formula & space group & theory & interband absorption edge [eV] & opaque-surface solar absorptance α$_{sol}$ [%] & fraction of daylight transmitted by a 10-nm-thick film [%] & width of the hyperbolic frequency range [eV] & interband ε$_2$ averaged over 800–2500 nm \\
\hline
Ga$_2$SrSb$_2$ & R$\bar{3}$m, No. 166 & r²SCAN+rVV10 & 0.42 & 58 & 26 & 0.00 & 2.6 \\
LaYAs2 & R-3m & r²SCAN+rVV10 & 0.52 & 63 & 44 & 0.00 & 8.4 \\
Mg$_2$BaLi$_2$Ge$_2$ & R$\bar{3}$m, No. 166 & r2SCAN & 0.87 & 57 & 28 & 0.00 & 5.5 \\
Sn$_3$P$_2$Se$_6$ & P$\bar{3}$, No. 147 & r²SCAN+rVV10 & 0.77 & 60 & 35 & 0.00 & 5.1 \\